Calculated properties

Ti2CoGa (space group F-43m) / OFR2 / volume of the conventional unit cell 221.7 Å³ / number of atoms in the cell 16
strontium chromium rhenium oxide (space group Fm3̄m, cubic) / GGA-PBE (remark: doubtful) / unit-cell volume 487.5 Å³ / number of atoms in the cell 40
BrCl₃I₄Zr₄ (space group P1, triclinic) / r2SCAN+D3(BJ)-ATM / unit cell volume 349.3 Å³ / number of atoms in the cell 12
Cu₂GaO₄Sc (space group P2/m, monoclinic) / MACE-MPA-0 (machine-learned potential) / conventional cell volume (8 atoms) 98.66 Å³ / volume per atom 12.33 Å³
calcia (space group Pm3̄m, cubic) / GGA-PBEsol / cell volume (Z = 1) 24.24 Å³
BaAu2BiSb (space group P21/m) / GGA-PBEsol / unit cell volume (10 atoms) 268.1 Å³
AlCoMg₃₀O₃₂ (space group P4/mmm, tetragonal) / r2SCAN+U / unit-cell volume 593.3 Å³ / number of atoms in the cell 64
V2MoTe6 (space group P-6m2) / r2SCAN+rVV10 / unit cell volume 242.4 Å³ / number of atoms in the cell 9
Bi₂Ti (space group Fddd, orthorhombic) / r²SCAN / unit cell volume (Z = 16) 1166 Å³ / volume per atom 24.30 Å³
Ca(ClO2)2 (space group C2) / r²SCAN / conventional cell volume (14 atoms) 259.4 Å³
rocksalt calcium sulphide / DFT-LDA / conventional cell volume 173.1 Å³ / number of atoms in the cell 8
Au₄Nb (space group I4/m, tetragonal) / vdW-DF-cx / unit cell volume 172.6 Å³ / number of atoms in the cell 10 / volume per atom 17.26 Å³